| formula | space group | case | functional | remark | Franck-Condon shift d<sub>FC</sub> for capture of an electron by a center of charge +1 [eV] | average phonon energy for electron capture in charge state +1 [meV] |
|---|---|---|---|---|---|---|
| alpha-V2O5 | Pmmn | F on O's site, site 4e at 0.25 0.1 0.49 | DD-RSH-CAM | further charges may be stable | 1.10 | 108 |